[r2SCAN] Sr₂CuF₆ (Cmce, #64): mean on-site interatomic force constant (IFC) for Sr = 136 N/m, mean on-site interatomic force constant (IFC) for Cu = 268 N/m, mean on-site interatomic force constant (IFC) for F = 96 N/m
[r2SCAN] CaPd₂Pt₃ (P6/mmm, #191): elastic constant C11 = 262 GPa, elastic constant C12 = 115 GPa, elastic constant C13 = 106 GPa, elastic constant C33 = 316 GPa, elastic constant C44 = 63.0 GPa
[r2SCAN+rVV10] TiRe(110) grown on monoclinic Al₂O₃(100): shortest film–substrate distance = 2.26 Å, interface dipole (ID) = 1.43 eV
[r2SCAN] CrCmO4Cl (C2/m): E_f = -2.5 eV/atom
[r2SCAN] VMoC (R3̄m, #166): volumetric mass density = 7.55 g/cm^3, energy relative to competing phases = 183 meV per atom, E_coh = 6.22 eV/atom, DOS at EF = 0.75 per eV per atom
[r2SCAN+rVV10] TlZrPS5 (P-1): density of states effective mass for electrons = 2.7 m_e, effective density of states for electrons at room temperature = 1.1e+20 cm⁻³, energy offset of the second conduction band from the first = 0.25 eV, valence-band hole effective mass = 1.9 m_e, m*_DOS,h = 3.5 m_e, effective density of states in the valence band at room temperature = 1.6e+20 cm⁻³
[PBEsol] Sr₂PtRh₃ (R3̄m, #166): frequency of the lowest Γ-point optical mode (negative values denote imaginary frequencies) = 92.30 cm⁻¹, ab-plane electron-phonon resistivity at room temperature = 35.95 uOhm cm, phonon contribution to the c-axis resistivity at room temperature = 28.00 uOhm cm, electron-phonon coupling strength λ = 0.535, mean free path of electrons at room temperature = 5.718 nm
[r2SCAN + spin-orbit coupling] Rb₃MnBr₇ (P4/mbm, #127): orbital contribution to the Mn magnetic moment with spins oriented along the c axis = 0.039 μB, mL(Mn) with spins along the a direction = 0.045 μB